Simulation summary

monoclinic Al2O3(100) on top of ZnGa2O4(100) / r2SCAN+rVV10 / work of separation W_sep 1.53 J/m² / shortest interatomic distance across the interface 1.80 Å / interface dipole (ID) 0.44 eV
Zr4Ag5 in I4/mmm / DFT (r2SCAN) / formation energy from the elements 0.0 eV/atom